First-principles data

| Compound | Space group | Method | Remark | Highest Γ-point phonon frequency [cm⁻¹] |
|---|---|---|---|---|
| YGeTaO6 | P312 | N12 | without LO-TO splitting | 762 |